compound, system, method, remark, result
a-SiNO (atomic ratio Si:N:O = 40:40:20), "Si on the O site (SiO), mean over sites", DFT-HSE06, this method failed its lab check in oxides; a learned potential made the glass, U_eff (q = +1) 0.00 eV; U_eff (q = 0) 1.63 eV; U_eff (q = -1) 0.13 eV
a-ZrO (atomic ratio Zr:O = 33.3:66.7), "interstitial Cl atom (Cl_i), mean over sites", DFT-HSE06, this method failed its lab check; a learned potential made the glass, U_eff (q = 0) -0.82 eV
a-LaSiO (atomic ratio La:Si:O = 18.2:18.2:63.6), "electrons trapped by the film itself, mean over sites", DFT-HSE06, this method failed its lab check; a learned potential made the glass, U_eff (q = -1) -0.01 eV
a-ScO (atomic ratio Sc:O = 40:60), "Sn atom occupying a Sc site (SnSc), mean over sites", DFT-HSE06, this method failed its lab check; a learned potential made the glass, U_eff (q = 0) -1.11 eV
a-AlNO (atomic ratio Al:N:O = 42.9:14.3:42.9), "C atom occupying an Al site (CAl), mean over sites", DFT-HSE06, this method failed its lab check in oxides; a learned potential made the glass, U_eff (q = 0) -1.22 eV
amorphous TiO2, "F on O's site, mean over sites", DFT-HSE06, this method failed its lab check; a learned potential made the glass; only 2 of 6 sites gave a value, U_eff (q = 0) 0.23 eV
a-TaO (atomic ratio Ta:O = 28.6:71.4), "interstitial C atom (C_i), mean over sites", DFT-HSE06, this method failed its lab check; a learned potential made the glass; only 3 of 6 sites gave a value, U_eff (q = +3) -2.45 eV; U_eff (q = +2) 2.08 eV